marcasite-type FeP₂ by r2SCAN meta-GGA → energy above the convex hull 0.0 meV atom⁻¹, cohesive energy Ec 4.25 eV atom⁻¹, mass density 5.19 g/cm³ [expt.: density 5.11 g/cm³ (loellingite, 298 K)]